Simulation summary

According to SevenNet-0 (machine-learned potential), LaAl2Ge2 in P-3m1 has a unit cell volume of 114.3 Å³ and a number of atoms in the cell of 5. According to r2SCAN, CaIr4Sn2Sb10 in P1 has a unit cell volume of 410.7 Å³ and a number of atoms in the cell of 17. According to r2SCAN, V5B6 in Pmma has a unit cell volume (22 atoms) of 189.9 Å³. At the HSE12s level, Bi4Sn2ZnHg in I-4 shows a unit cell volume of 583.9 Å³ and a number of formula units Z of 2. At the MACE-MPA-0 (machine-learned potential) level, La4Fe2AlGaC2 in I4/mmm shows a unit cell volume of 423.1 Å³ and a number of atoms in the cell of 20. At the LDA level, simple cubic arsenic shows a unit cell volume (1 atom) of 19.23 Å³ and a volume per atom of 19.23 Å³. According to PET-MAD-S 1.6 (machine-learned potential), LaAu4Ag2 in I4/mmm has a unit cell volume of 283.1 Å³ and a number of formula units Z of 2. At the r2SCAN level, Ta6LiO15 in Pmc2_1 shows a unit cell volume of 584.8 Å³ and a number of atoms in the cell of 44. According to r2SCAN+rVV10, SnCd6Se8 in F-43m has a unit cell volume of 1697 Å³ and a number of formula units Z of 4. At the GAM level, SbGaO2S in P4mm shows a unit cell volume (Z = 1) of 82.67 Å³. According to PBE, AlKSe2 in I-42d has a unit cell volume (16 atoms) of 476.2 Å³ and a volume per atom of 29.76 Å³. According to r2SCAN, RhLa2 in R-3m has a unit cell volume (hexagonal axes) of 289.9 Å³, a number of atoms in the cell of 9 and a volume per atom of 32.21 Å³.